β-Al1.25Ga0.75O3/β-Al0.5Ga1.5O3 on β-Al0.5Ga1.5O3(−201); a dielectric-dependent hybrid+SOC; CBO (β-Al0.5Ga1.5O3 relative to β-Al1.25Ga0.75O3) -0.719 eV; calculated energy gap of β-Al1.25Ga0.75O3 6.51 eV; calculated energy gap of β-Al0.5Ga1.5O3 5.55 eV
SiGe (3.125% Ge)/SiGe (40.625% Ge) on Si0.96875Ge0.03125(001); HSE06+SOC; CBO (Si0.59375Ge0.40625 relative to Si0.96875Ge0.03125) 0.137 eV; VBO (Si0.96875Ge0.03125 relative to Si0.59375Ge0.40625) -0.395 eV; calculated energy gap of Si0.96875Ge0.03125 1.105 eV; calculated energy gap of Si0.59375Ge0.40625 0.847 eV